Computed values

Mn3Fe3Ga2 (Pmmm)
functional: r2SCAN
remark: metallic, and in good metals electrons carry most of the heat
bulk over shear modulus: 1.91
longitudinal sound speed: 5.24 km/s
transverse sound speed: 2.91 km/s
mean sound speed: 3.24 km/s
Debye temperature: 410 K
minimum lattice thermal conductivity: 1.1 W/(m K)